- tetragonal TiPd$_5$Au$_2$ [I4/mmm, no. 139]: r²SCAN unscreened intraband plasma energy 3.39 eV, minimum principal-axis bare plasma energy ħω_p,min 3.33 eV, localised surface plasmon Q factor (−ε$_1$/ε$_2$) for 633 nm light 0.42, percentage of solar radiation absorbed by an opaque slab 33 %, light transmittance τ$_v$ of a 10 nm layer 14 %, hyperbolic spectral bandwidth Δ(ħω) 0.00 eV
- Cs3VS4 [Pnma]: r2SCAN+rVV10 calculated smallest direct gap 2.11 eV